Computed values

Calculations on the francium niobium fluoride Fr3NbF8 (No. 121) with r2SCAN meta-GGA yield a mean Bader charge (Fr) of 0.95 e, a mean Bader charge (Nb) of 3.15 e and a mean Bader charge (F) of -0.75 e.
Calculations on the Mg-Zn-Ga compound Mg4ZnGa3 (No. 123) with r2SCAN meta-GGA yield a mean Bader charge (Mg) of 1.55 e, a mean Bader charge (Zn) of -1.34 e and a mean Bader charge (Ga) of -1.62 e.
With r2SCAN meta-GGA, we obtain for the Zr-Rh-Ag compound Zr4RhAg (No. 65) a mean Bader charge (Rh) of -1.82 e and a mean Bader charge (Ag) of -1.17 e.
Calculations on the Ba-Cu-Au compound Ba3Cu2Au4 (No. 12) with r2SCAN meta-GGA yield a mean Bader charge (Ba) of 1.33 e, a mean Bader charge (Cu) of -0.22 e and a mean Bader charge (Au) of -0.89 e.
With r2SCAN meta-GGA, we obtain for the calcium rhodium antimonide Ca4Rh7Sb6 (No. 229) a mean Bader charge (Ca) of 1.38 e, a mean Bader charge (Rh) of -0.68 e and a mean Bader charge (Sb) of -0.12 e.
Calculations on the cesium rubidium mercury chloride Cs2RbHgCl5 (No. 36) with r²SCAN+rVV10 yield a mean Bader charge (Cs) of 0.86 e, a mean Bader charge (Rb) of 0.86 e, a mean Bader charge (Hg) of 0.91 e and a mean Bader charge (Cl) of -0.70 e.
With r2SCAN meta-GGA, we obtain for CuSn (Pnma) a mean Bader charge (Cu) of -0.23 e and a mean Bader charge (Sn) of 0.23 e.
With r²SCAN+rVV10, we obtain for C26H14Cl2N2O4 (P-1) a mean Bader charge (C) of 0.22 e, a mean Bader charge (H) of 0.18 e, a mean Bader charge (O) of -1.21 e, a mean Bader charge (N) of -1.38 e and a mean Bader charge (Cl) of -0.26 e.
Calculations on the Mg-Co-Cu compound MgCoCu (No. 74) with r2SCAN meta-GGA yield a mean Bader charge (Mg) of 1.57 e, a mean Bader charge (Co) of -0.77 e and a mean Bader charge (Cu) of -0.81 e.
Calculations on the copper gallium selenide Cu2GaSe3 (No. 44) with r2SCAN meta-GGA yield a mean Bader charge (Cu) of 0.47 e, a mean Bader charge (Ga) of 1.04 e and a mean Bader charge (Se) of -0.66 e.
With r²SCAN+rVV10, we obtain for BaSnSe2F (P4/nmm) a mean Bader charge (Ba) of 1.57 e, a mean Bader charge (Sn) of 1.09 e, a mean Bader charge (Se) of -0.91 e and a mean Bader charge (F) of -0.85 e.
Calculations on Ag3SiS4 (No. 31) with r2SCAN meta-GGA yield a mean Bader charge (Ag) of 0.49 e, a mean Bader charge (Si) of 2.68 e and a mean Bader charge (S) of -1.04 e.
Calculations on C22H18Cu4I4N4S2 (P-1) with r²SCAN+rVV10 yield a mean Bader charge (N) of -1.30 e, a mean Bader charge (H) of 0.07 e, a mean Bader charge (Cu) of 0.43 e, a mean Bader charge (C) of 0.17 e, a mean Bader charge (S) of 0.09 e and a mean Bader charge (I) of -0.43 e.
With r2SCAN meta-GGA, we obtain for YbSb2S4 (Pnma) a mean Bader charge (Yb) of 1.75 e, a mean Bader charge (Sb) of 1.14 e and a mean Bader charge (S) of -1.01 e.
Calculations on the Yb-Au compound YbAu (No. 62) with r2SCAN meta-GGA yield a mean Bader charge (Yb) of 1.40 e and a mean Bader charge (Au) of -1.40 e.
Calculations on the zirconium silicide Zr5Si (No. 65) with r2SCAN meta-GGA yield a mean Bader charge (Zr) of 0.37 e and a mean Bader charge (Si) of -1.84 e.
With r2SCAN meta-GGA, we obtain for V3NiC (P21/m) a mean Bader charge (V) of 0.92 e, a mean Bader charge (Ni) of -0.89 e and a mean Bader charge (C) of -1.87 e.
With r²SCAN+rVV10, we obtain for GaSn2Sb (I-42d) a mean Bader charge (Ga) of 0.02 e, a mean Bader charge (Sn) of 0.18 e and a mean Bader charge (Sb) of -0.38 e.
Calculations on the V-Fe-Rh compound VFeRh2 (No. 139) with r2SCAN meta-GGA yield a mean Bader charge (V) of 1.19 e, a mean Bader charge (Fe) of 0.44 e and a mean Bader charge (Rh) of -0.82 e.
Calculations on the yttrium palladium germanide YPd5Ge (No. 123) with r2SCAN meta-GGA yield a mean Bader charge (Y) of 1.74 e, a mean Bader charge (Pd) of -0.45 e and a mean Bader charge (Ge) of 0.50 e.
Calculations on C16H32CoN2O16P4 (No. 2) with r²SCAN+rVV10 yield a mean Bader charge (N) of -1.21 e, a mean Bader charge (H) of 0.28 e, a mean Bader charge (Co) of 1.48 e, a mean Bader charge (C) of 0.02 e, a mean Bader charge (P) of 3.86 e and a mean Bader charge (O) of -1.49 e.
With r²SCAN+rVV10, we obtain for ordered AgInSe1.5S0.5 (No. 5) a mean Bader charge (Ag) of 0.35 e, a mean Bader charge (In) of 1.19 e, a mean Bader charge (Se) of -0.73 e and a mean Bader charge (S) of -0.88 e.
With r2SCAN meta-GGA, we obtain for the Ta-Ni-Al compound TaNi9Al2 (No. 123) a mean Bader charge (Ta) of 1.36 e, a mean Bader charge (Ni) of -0.60 e and a mean Bader charge (Al) of 2.00 e.
Calculations on LaRuGeO (No. 129) with r²SCAN+rVV10 yield a mean Bader charge (La) of 1.99 e, a mean Bader charge (Ru) of -0.47 e, a mean Bader charge (Ge) of -0.15 e and a mean Bader charge (O) of -1.36 e.